Compound	Symmetry	Method	Result
CuGeAsS	Cc	HSE06	unit cell volume 325.0 Å³; number of atoms in the cell 16; volume per atom 20.31 Å³
MgGaSn	I4mm	r2SCAN	unit cell volume 130.4 Å³; number of formula units Z 2
CuGaCl₄	I4̄	r2SCAN	unit cell volume (12 atoms) 302.3 Å³
K₂PbSe₂O₈	R3̄m	HSE06	unit cell volume (hexagonal axes, Z = 3) 611.8 Å³